DFT results

According to r²SCAN+U, NbW3(PO4)6 (P1) has a total spin moment per formula unit of 5.00 μB.
At the r²SCANh level, Ag8ReP7N16 (P-4) shows a total spin moment per formula unit of 0.00 μB.
At the r²SCAN level, Ca5Al2Bi6 (Pbam) shows a total spin moment per formula unit of 0.00 μB.
According to r²SCAN+rVV10, RbNaF2 (R-3m) has a total spin moment per formula unit of 0.00 μB.
At the r²SCAN level, NaAg2CuCl6 (P1) shows a total spin moment per formula unit of 0.00 μB.
According to r²SCAN, Nb3C (C2/m) has a total spin moment per formula unit of 0.00 μB.
At the PBEsol+SOC level, kagome FeGe (remark: other calculations of this phase find no net moment) shows a total spin moment per formula unit of 1.29 μB.
According to PBEsol, MgNiIr (Cmcm) has a total spin moment per formula unit of 0.00 μB.